| crystal | functional | remark | reversible work per unit area to separate the interface into two free surfaces [J/m^2] | work of adhesion W$_{ad}$ (at most 2γ_metal) [J/m^2] | contact angle [deg] |
|---|---|---|---|---|---|
| Ni (111) on top of La$_{2}$O$_{3}$ (0001) | r²SCAN+rVV10 | this method failed a lab check: a work of adhesion's change between two substrates | 1.38 | 1.38 | 116 |